When Hf$_2$Pt$_2$Au (P4/mbm, no. 127) is calculated with DFT-r2SCAN, the g(E$_F$) is 0.54 per eV per atom.
We ran DFT-r2SCAN on EuIr2 (Fd-3m) and found that its real part ε$_1$ of the complex permittivity for 633 nm light is -12 and its optical dielectric constant (imaginary part, 633 nm) is 40.
When NaIn (Fd$\bar{3}$m, no. 227) is calculated with r²SCAN, with independent particles, the imaginary part of the film's refractive index at 193 nm is 1.50, the n$_{film}$(193 nm) is 0.31 and the thickness giving an optical density (OD) of 3 at a wavelength of 193 nm is 81 nm.
When the Re(0001)–GeS monolayer interface is calculated with r²SCAN+rVV10 (remark: the sheet didn't stay whole), the unrelaxed interfacial cleavage energy is 2.509 J/m^2, the interfacial spacing is 2.226 Å, the WF of the contact is 5.045 eV and the vacuum level change (sheet-covered minus bare surface) is -0.900 eV.
When Zr$_3$Cu$_9$Al$_2$ (Immm, no. 71) is calculated with DFT-r2SCAN, the plasma energy ħω_p is 3.44 eV, the root-mean-square Fermi velocity is 3.20 ×10⁵ m/s, the electrical resistivity times electron MFP is 15.0 ×10⁻¹⁶ Ω m², the smallest principal plasma frequency is 2.95 eV, the largest principal plasma frequency is 3.98 eV and the resistivity scaling figure of merit ρλ for the best axis is 12.1 ×10⁻¹⁶ Ω m².
We ran DFT-r2SCAN on NbCo$_2$Al (P4/mmm, no. 123) and found that its DOS within ~0.2 eV of E$_F$ is 0.670 states/eV per atom, its average electron speed at the Fermi level is 4.189 10⁵ m/s, its G$_H$ is 102.2 GPa, its E$_{VRH}$ is 263.9 GPa, its single-crystal elastic constant C11 is 335.3 GPa and its single-crystal elastic constant C12 is 139.1 GPa.
When hcp aluminium (P6$_3$/mmc, no. 194) (evaluated at temperature T = 300 K) is calculated with DFT-r2SCAN, the frequency ω at which the normalized cumulative κ$_L$ reaches 50% is 178 cm-1 and the frequency ω at which the normalized cumulative κ$_L$ reaches 90% is 254 cm-1.
When Cr2RhTe4 (Fdd2) is calculated with DFT-r2SCAN, the d$_{NN}$(Rh–Te) is 2.63 Å and the d$_{NN}$(Cr–Te) is 2.68 Å.